With r2SCAN, we obtain for YAg2Al2 (space group P4/nmm) an EFG Vzz (Y) of 3.54 ×10²¹ V/m² and an EFG asymmetry parameter η at the Y site of 0.00.
With r2SCAN, we obtain for Ti3Ru4Sn (space group Pmmm) an EFG Vzz (Sn) of 8.70 ×10²¹ V/m² and an EFG asymmetry parameter η at the Sn site of 1.